With DFT-r2SCAN, we obtain for Tl2Cu2PaS4 in C2/m a volume of the unit cell of 409.5 Å³ and a number of formula units Z of 2.
Calculations on Cu4In3ScO8 in P2/m with MACE-MPA-0 (machine-learned potential) yield a volume of the unit cell (Z = 1) of 225.4 Å³.
Calculations on ZnAl₂As₂Te in #31 with DFT-r2SCAN yield a volume of the unit cell of 295.3 Å³ and a number of formula units Z of 2.
With DFT-PBEsol, we obtain for Ti₂MoN₃ in #139 a volume of the unit cell of 113.7 Å³ and a number of formula units Z of 2.